PBEsol predicts that tetragonal Ra$_2$IrH$_4$ in I4/mmm has an electrical resistivity of a square nanowire 8 nm wide at 300 K (with SOC) of 36.8 μΩ cm.